Computed values

Formula; Symmetry; Theory; Remark; Result
Zr6InSi; Pm-3, cubic; HSE06; -; "unit cell volume (Z = 1) 169.7 Å³; volume per atom 21.21 Å³"
Hf2Rh5Sn; Pbam, orthorhombic; r2SCAN; -; unit cell volume (Z = 2) 252.8 Å³
FeNi; Pm-3m, cubic; rev-vdW-DF2; -; unit cell volume (Z = 1) 22.55 Å³
ordered CdS0.25Se0.25Te0.5; C2/m, monoclinic; r2SCAN; -; "unit cell volume 399.0 Å³; number of atoms in the cell 16"
Al3Si; Pmma, orthorhombic; r2SCAN; -; "unit cell volume 819.4 Å³; number of formula units Z 12; volume per atom 17.07 Å³"
Cs2TlSb; Imm2, orthorhombic; PET-OMAD-S+D3(BJ) (machine-learned potential); doubtful: it relaxed to a cell whose proportions differ from the given one's by over 8%; "unit cell volume 312.7 Å³; number of atoms in the cell 8; volume per atom 39.08 Å³"
ZnNH; P213; r2SCAN; -; unit cell volume (12 atoms) 139.4 Å³
1T-PtTe2; -; MACE-MPA-0 (machine-learned potential); -; unit cell volume (Z = 1) 78.31 Å³